Calculated properties

Compound & Symmetry & System & Method & Average electron effective mass [mₑ] \\
\hline
NaNCO & R3m & external pressure of 5 GPa & DFT (LDA) & 0.58 \\